Simulation summary

rhombohedral As3Se2 (space group R-3m) by Meep, on r2SCAN -> wire-grid extinction ratio at 193 nm 8.5 dB, wire-grid transmittance at 193 nm 26 %